Simulation summary

crystal	space group	method	result
Ce2BrCl5	Pm	r²SCAN+U shifted to the HSE06 gap	refractive index at long wavelengths 1.82; electronic permittivity 3.30; refractive index at 589 nm 1.84; birefringence at long wavelengths 0.049; birefringence at 589 nm 0.052; Abbe number 49
Na8GeO6	P63cm	r²SCAN shifted to the HSE06 gap	refractive index at long wavelengths 1.60; electronic permittivity 2.56; refractive index at 589 nm 1.64; birefringence at long wavelengths 0.015; birefringence at 589 nm 0.016; Abbe number 20
CuMoC2O4NH5	P-1	r²SCAN shifted to the HSE06 gap	refractive index at long wavelengths 1.82; electronic permittivity 3.31; refractive index at 589 nm 1.87; birefringence at long wavelengths 0.126; birefringence at 589 nm 0.161; Abbe number 22
ScCsP$_{2}$Se$_{7}$	C2, no. 5	r²SCAN+rVV10 shifted to the HSE06 gap	refractive index at long wavelengths 2.44; electronic permittivity 5.94; refractive index at 589 nm 2.68; birefringence at long wavelengths 0.153; birefringence at 589 nm 0.288; onset of direct absorption at 1 per μm 2.43 eV